Calculated properties

Q: What does PBEsol+DMFT give for barium silver niobium sulfide (BaAg2NbS4) (I222)?
A: The largest screened d-shell local moment in the paramagnetic phase is 0.773 μB, the highest instantaneous on-site magnetic moment of the d electrons is 1.730 μB and the QP mass enhancement is 1.602.

Q: What does LDA give for the (100) surface of UAsS (P4/nmm) (5.7 Å film)?
A: The D(E) averaged from about 0.2 eV below to about 0.2 eV above E_F is 2.277 states/eV per atom, the spin polarization near E_F is 83.05 % and the largest single-site spin moment (m_max) is 1.815 μB.

Q: What does r²SCAN give for half-Heusler MgNiSb?
A: The centroid of the Mg-projected phonon DOS is 237 cm-1, the centroid of the Ni-projected phonon DOS is 167 cm-1 and the centroid of the Sb-projected phonon DOS is 128 cm-1.

Q: What does HSE06 give for rubidium lithium osmium oxide (RbLiOs2O8) (C2/m)?
A: The computed E_gap is 1.73 eV.

Task: estimate the HSE06 result for LaNiGe2Sn (I4mm).
Answer: bulk elastic modulus 90 GPa

Task: estimate the r2SCAN+SOC result for Sr3SiO (Imma) (remark: The undoped crystal's own electrons and holes change the coefficient by 10 μV/K or more up to 10¹⁸ per cm³ at 600 K and up to 10¹⁹ at 900 K, and the second set's often at heavier doping and lower temperature too. Those values hang on the gap, and on giving electrons and holes the same relaxation time. r2SCAN usually makes a gap too narrow. HSE06 gives these bands a gap of 0.58 eV).
Answer: Seebeck coefficient S of the undoped material at 300 K -25 uV/K, Seebeck coefficient S of the undoped material at 600 K 12 uV/K and Seebeck coefficient S of the undoped material at 900 K 17 uV/K

Q: What does r2SCAN+rVV10 give for potassium dysprosium sulfide (KDyS2) (R-3m)?
A: The average Bader volume of K is 20.6 Å³, the average Bader volume of Dy is 15.7 Å³ and the average Bader volume of S is 32.6 Å³.

Task: estimate the sX-LDA result for the (001) surface of BaTeO4 (P21/c) (13.5 Å film).
Answer: surface EA 2.62 eV

Task: estimate the HSE06 result for a Zr atom occupying a Si lattice site complexed with a Hf atom occupying a Si lattice site in α-quartz silicon(IV) oxide (P3221).
Answer: E_b (Hf_Si^0 + Zr_Si^0 + h⁺ → (Hf_Si–Zr_Si)^+, > 0 is attractive) 0.41 eV, E_b (Hf_Si^0 + Zr_Si^0 → (Hf_Si–Zr_Si)^0, > 0 is attractive) -0.26 eV and E_b (Hf_Si^0 + Zr_Si^- → (Hf_Si–Zr_Si)^-, > 0 is attractive) 0.24 eV

Task: estimate the HSE06 result for intermetallic YAu2Sn2 (P4/nmm) (lattice fixed to that of YCu2Sn2).
Answer: computed E_gap 0.00 eV

Q: What does r2SCAN+rVV10 with HSE06 band edges give for a P vacancy in zinc hexathiohypodiphosphate (Zn2P2S6) (C2/m)?
A: The ZPL position for hole capture by a center of charge -3 is 1.67 eV, the d_FC (hole capture, initial charge state -3) is 0.23 eV, the ⟨ħω⟩ (h⁺ capture, initial q = -3) is 35 meV, the lower limit on the Huang–Rhys factor for hole capture by a center of charge -3 is 6.5, the crossing-point barrier for nonradiative multiphonon hole capture by the center in charge state -3 is 2.25 eV and the vertical emission energy for radiative hole capture by the -3 state is 1.44 eV.

Q: What does r2SCAN+U give for a neutral Sr vacancy in Ruddlesden-Popper Sr2MnO4 (μ_Sr at the Sr-rich limit)?
A: The defect formation energy is 9.53 eV.

Task: estimate the r²SCAN result for titanium chromium gallium carbide (TiCrGaC) (P-6m2).
Answer: EFG tensor eigenvalue V_zz for Ti 2.30 ×10²¹ V/m², EFG asymmetry (Ti) 0.00, magnitude of e²qQ/h at the Ti site 13.7 MHz, maximum titanium nuclear quadrupole resonance (NQR) frequency 2.95 MHz, EFG tensor eigenvalue V_zz for Cr 0.99 ×10²¹ V/m² and EFG asymmetry (Cr) 0.00

Q: What does r²SCAN give for substitutional Se complexed with substitutional Ga in elemental silicon (Si)?
A: The (+/0) charge transition level above the VBM is 0.62 eV.

Q: What does HSE06 give for the (11-1) surface of LaSc3(BO3)4 (C2/c) (ending in 3 O over ScO, from the bulk band edges)?
A: The surface EA is 1.33 eV.

Q: What does r²SCAN give for magnesium iridium gallium silicide (Mg4Ir2GaSi) (P-6m2)?
A: The mean interband ε″ (800–2500 nm) is 11.